compound & symmetry & case & theory & remark & result \\
\hline
AuBiAs2 & C2/m & - & r²SCAN & - & interband contribution to ε2 at 0.5 eV 36; interband contribution to ε2 at 0.75 eV 31; interband contribution to ε2 at 1 eV 33; interband contribution to ε2 at 1.25 eV 30; interband contribution to ε2 at 1.5 eV 24; interband contribution to ε2 at 2 eV 18 \\
PtYb & Pm-3m, no. 221 & biaxial ε∥ = -1.2%, (111) plane & AM05 & doubtful: the average over energy may be far from the value at the Fermi level itself, and can even change the other way & N(E) within ~0.2 eV of EF 9.395 states/eV per atom \\